{"compound": "orthorhombic Th2Al7", "space_group": "Pbam, no. 55", "method": "r2SCAN", "E above hull [meV atom⁻¹]": 20, "atomization energy per atom [eV/atom]": 4.48, "density of states at the Fermi level [per eV per atom]": 0.38, "band value of the electronic specific heat coefficient [mJ/(mol K²)]": 8.10, "ρ [g/cm3]": 5.83, "energy of formation including the spin-orbit interaction [eV/atom]": -0.365}
{"compound": "orthorhombic Co6Zn3Sn2Pb", "space_group": "Immm, no. 71", "method": "PBEsol+DMFT", "linear specific heat coefficient γ [mJ/(mol K²)]": 47.23}
{"compound": "tetragonal Nb5Mo4Ru", "space_group": "P4/mmm, no. 123", "method": "r2SCAN", "E above hull [meV atom⁻¹]": 18, "atomization energy per atom [eV/atom]": 6.28, "density of states at the Fermi level [per eV per atom]": 0.48, "band value of the electronic specific heat coefficient [mJ/(mol K²)]": 11.3, "ρ [g/cm3]": 9.54}
{"compound": "rhombohedral WV2TaC4", "space_group": "R3m, no. 160", "method": "PBEsol+DMFT", "linear specific heat coefficient γ [mJ/(mol K²)]": 8.152}
{"compound": "cubic HfRu3B", "space_group": "Pm-3m, no. 221", "method": "r2SCAN", "E above hull [meV atom⁻¹]": 19, "atomization energy per atom [eV/atom]": 6.81, "density of states at the Fermi level [per eV per atom]": 0.40, "band value of the electronic specific heat coefficient [mJ/(mol K²)]": 4.75, "ρ [g/cm3]": 11.95, "energy of formation including the spin-orbit interaction [eV/atom]": -0.517}
{"compound": "orthorhombic MgHfPt4Si2", "space_group": "Amm2, no. 38", "method": "r2SCAN", "E above hull [meV atom⁻¹]": 28, "atomization energy per atom [eV/atom]": 5.97, "density of states at the Fermi level [per eV per atom]": 0.22, "band value of the electronic specific heat coefficient [mJ/(mol K²)]": 4.08, "ρ [g/cm3]": 13.7, "energy of formation including the spin-orbit interaction [eV/atom]": -0.930}
{"compound": "monoclinic Ag2InTe3", "space_group": "Cc, no. 9", "method": "r²SCAN, harmonic, at constant volume", "harmonic heat capacity CV at 298 K (r2SCAN) [J/(mol K)]": 146.4}
{"compound": "monoclinic SrCu2Bi2", "space_group": "P2_1/m, no. 11", "method": "r²SCAN+rVV10", "E above hull [meV atom⁻¹]": 107, "atomization energy per atom [eV/atom]": 3.39, "density of states at the Fermi level [per eV per atom]": 0.30, "band value of the electronic specific heat coefficient [mJ/(mol K²)]": 3.60, "ρ [g/cm3]": 8.75, "energy of formation including the spin-orbit interaction [eV/atom]": -0.303}